Task: estimate the AM05 result for BeAl2O4 in Pnma.
Answer: unit cell volume 229.9 Å³ and number of formula units Z 4

Task: estimate the hybrid DFT (HSE06) result for La4Y2SnSiC2 in I4/mmm.
Answer: unit cell volume (20 atoms) 522.1 Å³

Task: estimate the rVV10 result for C11H20N2Se3 in P1.
Answer: unit cell volume 372.6 Å³ and number of atoms in the cell 36

Task: estimate the DFT (r2SCAN) result for Fe2MnGa in F-43m.
Answer: unit cell volume (16 atoms) 200.8 Å³